| formula | space group | theory | result |
|---|---|---|---|
| Ni8Al | I4/mmm | HISS | total magnetic moment per atom 0.63 Bohr magnetons per atom |
| Zn2MoO4(TeO3) | P2_1 | BLYP | formation enthalpy -1.64 eV/atom |